Computed values

tetragonal InGa₃P₂Sb₂ (space group P4̄m2)
functional: DFT (LDA)
unit cell volume: 201.3 Å³
number of atoms in the cell: 8

MoSnTe4 (space group P-6m2)
functional: rev-vdW-DF2
cell volume (6 atoms): 168.5 Å³

B3 beryllium sulfide
functional: DFT-PBE
conventional cell volume: 115.9 Å³
number of atoms in the cell: 8

rutile magnesium fluoride
functional: r²SCAN+D4
volume of the unit cell: 64.65 Å³
number of atoms in the cell: 6

tetragonal AgCuHgGeTe₄ (space group I4̄)
functional: r²SCAN+rVV10
unit cell volume: 477.3 Å³
number of formula units Z: 2
volume per atom: 29.83 Å³

tetragonal CrPt₆Tl (space group P4/mmm)
functional: DFT-PBEsol
cell volume V (Z = 1): 123.3 Å³
volume per atom: 15.41 Å³

tetragonal HfZrMoRh (space group P4mm)
functional: vdW-DF3-opt1
unit cell volume: 69.88 Å³
number of formula units Z: 1

Y3InTe6 (space group R3m)
functional: rev-vdW-DF2
volume of the conventional unit cell (hexagonal axes): 1005 Å³
number of formula units Z: 3

hexagonal UFeGa (space group P6̄2m)
functional: DFT-r2SCAN
remark: doubtful
unit cell volume: 153.6 Å³
number of atoms in the cell: 9

K2CrCl4 (space group P4/mmm)
functional: r²SCAN+U
volume of the unit cell: 210.2 Å³
number of formula units Z: 1
volume per atom: 30.03 Å³

tetragonal silica (SiO₂) (space group I4₁/amd)
functional: r²SCAN+D3(BJ)
unit cell volume (Z = 4): 101.8 Å³

trigonal Ga₄AlBN₆ (space group P3m1)
functional: PET-MAD-S 1.6 (machine-learned potential)
cell volume V: 123.9 Å³
number of formula units Z: 1
volume per atom: 10.32 Å³

GaTa3N6 (space group P1)
functional: DFT-r2SCAN
volume of the conventional unit cell (Z = 3): 373.5 Å³

hexagonal LuIrAl (space group P6̄2m)
functional: r²SCAN+SOC
unit cell volume (Z = 3): 163.6 Å³

hexagonal SrGaGe (space group P6̄m2)
functional: SevenNet-l3i5 (machine-learned potential)
unit cell volume (3 atoms): 76.74 Å³

ThNiSn (space group F-43m)
functional: r²SCAN+rVV10
volume of the conventional unit cell: 279.2 Å³
number of formula units Z: 4
volume per atom: 23.27 Å³

triclinic Ge₂SSe₃ (space group P1̄)
functional: rVV10
cell volume (12 atoms): 277.6 Å³

Fe4Ga3Si (space group Im-3m)
functional: DFT-PBEsol
unit cell volume: 179.9 Å³
number of atoms in the cell: 16

orthorhombic silver aluminum selenide (AgAlSe₂) (space group P2₁2₁2₁)
functional: r²SCAN+rVV10
volume of the unit cell (80 atoms): 1954 Å³
volume per atom: 24.42 Å³

orthorhombic cesium tetrachlorocobaltate (Cs₂CoCl₄) (space group Pnma)
functional: r²SCAN+U+rVV10
unit cell volume: 899.6 Å³
number of atoms in the cell: 28

CdAu2SnS4 (space group P2/c)
functional: DFT-r2SCAN
volume of the unit cell: 382.1 Å³
number of formula units Z: 2

Fe3Sn2 (space group R-3m)
functional: SevenNet-l3i5 (machine-learned potential)
unit cell volume (hexagonal axes): 488.2 Å³
number of formula units Z: 6

monoclinic RbFeRuCl₆ (space group C2)
functional: r²SCAN+U+rVV10
unit-cell volume (18 atoms): 496.8 Å³
volume per atom: 27.60 Å³

Sn3PtS7Te (space group R3m)
functional: DFT-PBEsol
unit cell volume (hexagonal axes, 36 atoms): 858.7 Å³

Nb2Mo2Se3S3 (space group Pm)
functional: DFT-r2SCAN
unit cell volume: 186.9 Å³
number of formula units Z: 1
volume per atom: 18.69 Å³

trigonal Ga₈TeSe₇ (space group P3m1)
functional: PET-OMat-S+D3(BJ) (machine-learned potential)
unit-cell volume: 403.2 Å³
number of atoms in the cell: 16

orthorhombic Mn₂RhPb₃ (space group Cmmm)
functional: DFT-r2SCAN
unit cell volume (12 atoms): 266.0 Å³

Ca2SnTe3 (space group P-3m1)
functional: DFT-PBEsol
conventional cell volume: 188.7 Å³
number of atoms in the cell: 6
volume per atom: 31.45 Å³

ZrTi2TaN4 (space group P2/m)
functional: SevenNet-0 (machine-learned potential)
volume of the conventional unit cell (8 atoms): 84.63 Å³

tetragonal In₄GaP₅ (space group I4̄)
functional: DFT-HSE06
cell volume: 490.2 Å³
number of formula units Z: 2

tetragonal CsLiTe (space group P4/nmm)
functional: TPSS
cell volume V: 216.9 Å³
number of atoms in the cell: 6

hexagonal cesium molybdate (Cs₂MoO₄) (space group P6₃mc)
functional: DFT-PBE
cell volume V (14 atoms): 375.9 Å³